Within r²SCAN, rhombohedral Nd1 O1 P1 Zn1 (space group #166) (remark: 4f levels left out) is found to have an energy above the convex hull of 0.0 meV per atom and a crystal density of 5.99 g/cm3.
Within r²SCAN+rVV10 with HSE06 band edges, the Sc₂C(011̄1) (P3̄m1)/Pr₂O₂Te(102) (I4/mmm) interface (remark: this method failed a lab check: a barrier's change between two metals on one substrate; 4f levels left out) is found to have a Schottky barrier Φn of 0.47 eV and a Schottky barrier Φp of 1.78 eV.
Within r²SCAN+U+rVV10, PbHgMn2Cl8 (space group P2/m) is found to have an electron effective mass along an axis tilted 11 degrees from [101̄] of 0.75 m_e, an electron effective mass along an axis tilted 8 degrees from [101] of 1.2 m_e and an electron effective mass along b of 1.9 m_e.
Within HSE06 with independent particles, at long wavelengths, orthorhombic As1 Cd1 P1 Si1 (space group #24) (wavelength: 589) is found to have a static refractive index (HSE06, independent-particle approximation) of 3.03 and a zero-frequency IPA birefringence from the HSE06 band structure of 0.030.